Compound; Space group; Functional; Result
Y3RhZn8; R3m; r²SCAN; "E_above_hull 91 meV atom⁻¹; cohesive energy 2.86 eV/atom; electronic density of states at the Fermi level N(EF) 0.41 per eV per atom; band-structure Sommerfeld coefficient γ_band 11.8 mJ/(mol K²); density 7.10 g/cm^3"
Ca8Ni2Zn; Cm, #8; r²SCAN; "E_above_hull 107 meV atom⁻¹; cohesive energy 2.48 eV/atom; electronic density of states at the Fermi level N(EF) 0.75 per eV per atom; band-structure Sommerfeld coefficient γ_band 19.4 mJ/(mol K²); density 2.49 g/cm^3"
BaPdAuSn2; P4/nmm, #129; r²SCAN; "E_above_hull 0.0 meV atom⁻¹; cohesive energy 3.92 eV/atom; electronic density of states at the Fermi level N(EF) 0.49 per eV per atom; band-structure Sommerfeld coefficient γ_band 5.85 mJ/(mol K²); density 8.83 g/cm^3; DFT+SOC formation energy -0.704 eV/atom"
Rb3Cr2US6; C2/m; r²SCAN; "E_above_hull 45 meV atom⁻¹; cohesive energy 4.08 eV/atom; electronic density of states at the Fermi level N(EF) 0.11 per eV per atom; band-structure Sommerfeld coefficient γ_band 3.0 mJ/(mol K²); density 4.55 g/cm^3; DFT+SOC formation energy -1.377 eV/atom"
CoZn6; Fm-3m, #225; r²SCAN; "E_above_hull 58 meV atom⁻¹; cohesive energy 1.94 eV/atom; electronic density of states at the Fermi level N(EF) 0.38 per eV per atom; band-structure Sommerfeld coefficient γ_band 6.23 mJ/(mol K²); density 7.55 g/cm^3"
Y4InGa; P2_1/m, #11; r²SCAN; "E_above_hull 45 meV atom⁻¹; cohesive energy 4.11 eV/atom; electronic density of states at the Fermi level N(EF) 0.40 per eV per atom; band-structure Sommerfeld coefficient γ_band 5.70 mJ/(mol K²); density 5.33 g/cm^3"
Pt9InGa2; P4/mmm, #123; r²SCAN; "E_above_hull 17 meV atom⁻¹; cohesive energy 5.38 eV/atom; electronic density of states at the Fermi level N(EF) 0.70 per eV per atom; band-structure Sommerfeld coefficient γ_band 19.7 mJ/(mol K²); density 18.12 g/cm^3; DFT+SOC formation energy -0.421 eV/atom"
Pt6GaSn; I-42m, #121; r²SCAN; "E_above_hull 14 meV atom⁻¹; cohesive energy 5.45 eV/atom; electronic density of states at the Fermi level N(EF) 0.50 per eV per atom; band-structure Sommerfeld coefficient γ_band 9.52 mJ/(mol K²); density 18.03 g/cm^3; DFT+SOC formation energy -0.390 eV/atom"